Computed values

r2SCAN meta-GGA run on cesium peroxide (CsO) [Immm], +1.2% isotropic strain within the (001) plane finished: maximum first-shell bond length around oxygen = 1.512 Å, strain perpendicular to the (001) plane = -0.585 %
GGA-PBEsol run on Sn2SiGeO8 [Immm], -2.25% isotropic strain within the (001) plane finished: maximum first-shell bond length around oxygen = 2.089 Å, strain perpendicular to the (001) plane = 0.591 %
r2SCAN meta-GGA run on CaCO3 [Pnma], +1.6% biaxial strain in the (001) plane finished: maximum first-shell bond length around oxygen = 1.297 Å, strain perpendicular to the (001) plane = -2.523 %